Q: What does PBEsol, with HSE06's band energies give for ZnAl2GeN4 (space group No. 121)?
A: The share of electron resistivity from LA and TA phonon scattering (nearest 5%) is 15 %, the τ_m (electrons) is 150 fs, the electron mobility μ_e along the most favorable axis, from full electron–phonon matrix elements is 970 cm²/(V s), the thermopower magnitude at an electron density of 10¹⁸ cm⁻³ from the same model is 290 μV/K, the HSE06 electron DOS effective mass is 0.29 m_0 and the μ_e ⊥ c (tetragonal, trigonal or hexagonal) is 970 cm²/(V s).